Simulation summary

* GaAs(001) contacted by Hf2Ni: r2SCAN with HSE06 band edges (remark: this method failed its lab check) electron barrier 0.36 eV, hole barrier 0.87 eV
* tetragonal Ni5Rh4 (I4/mmm): r²SCAN absorption of a small sphere in water (400 to 700 nm) 10 μm²/μm³, absorption of a small sphere in water (700 to 1350 nm) 2.6 μm²/μm³
* WCu4 (I4/m): SevenNet-l3i5 (machine-learned potential) lowest optical phonon at the zone centre (negative if imaginary) 145.5 cm⁻¹
* BaAu2F8 (I422): r²SCAN electron density of states mass 8.2 m_e, effective density of conduction states at 300 K 5.9e+20 per cm³, distance to the next conduction band 0.05 eV, hole mass 5.2 m_e, hole density of states mass 6.9 m_e, effective density of valence states at 300 K 4.5e+20 per cm³
* tetragonal Rh5Zn (P4/mmm), +2.4% biaxial strain in the (001) plane, other dimensions held: r²SCAN lowest optical phonon at the zone centre (negative if imaginary) 82.09 cm⁻¹
* SrInPuO6 (P-31c): r²SCAN volume 16 Å³ per atom
* rhombohedral MoTeSe (R3m), at 600 K: r2SCAN+rVV10 frequency below which heat is carried in 100 nm grains (50%) 69 cm-1, frequency below which heat is carried in 100 nm grains (90%) 117 cm-1
* triclinic Ga8Te2Se3S3 (P1), neutral Va_Te (site 2 of 2), 32-atom cell, from the pure elements: vdW-DF-C09 (remark: doubtful: it includes the strain energy of another functional's geometry) formation energy 1.4 eV